At the r2SCAN level, Cu3Se2 (P-421m) shows a spin wave (SW) bandwidth W_SW of 416 meV. According to r2SCAN, Y2FeZn (P4/mmm) has a spin wave (SW) bandwidth W_SW of 377 meV.